Calculations on NbTa2S6 [P-31m] (cell parameters taken from Ta2CrS6) with PBEsol+DMFT yield a Sommerfeld coefficient γ of 11.673 mJ/(mol K²).

With PBEsol+DMFT, we obtain for V2Mn4GeSi [P4/mmm] (P4/mmm order with 67% unlike pairs) a Sommerfeld coefficient γ of 34.256 mJ/(mol K²).

With PBEsol+DMFT, we obtain for Pd2ZrLuSb2 [P-3m1] a Sommerfeld coefficient γ of 7.518 mJ/(mol K²).

Calculations on vanadium disulfide (VS2) [R3m] with PBEsol+DMFT yield a Sommerfeld coefficient γ of 8.619 mJ/(mol K²).

Calculations on IrRuTiMg [F-43m] (biaxial ε∥ = -2%, (111) plane) with PBEsol+DMFT yield a Sommerfeld coefficient γ of 6.980 mJ/(mol K²).

With PBEsol+DMFT, we obtain for Bi2Ni [C2/m] (uniaxial [001] strain of +2.4%) a Sommerfeld coefficient γ of 3.726 mJ/(mol K²).

With PBEsol+DMFT, we obtain for Al5Ir2NiCo2 [P-1] (P-1 ordering) a Sommerfeld coefficient γ of 11.62 mJ/(mol K²).

Calculations on TaTiPb2O6 [P4/mmm] with PBEsol+DMFT yield a Sommerfeld coefficient γ of 9.48 mJ/(mol K²).

Calculations on rhombohedral perovskite CuLaO3 (biaxial ε∥ = +0.5%, (0001) plane) with PBEsol+DMFT yield a Sommerfeld coefficient γ of 3.730 mJ/(mol K²).

Calculations on TiPdZn2 [F-43m] with PBEsol+DMFT yield a Sommerfeld coefficient γ of 5.656 mJ/(mol K²).

With PBEsol+DMFT, we obtain for L11 NiCu a Sommerfeld coefficient γ of 9.030 mJ/(mol K²).

With PBEsol+DMFT, we obtain for ThCr2Si2-type Ni2LaAs2 a Sommerfeld coefficient γ of 6.220 mJ/(mol K²).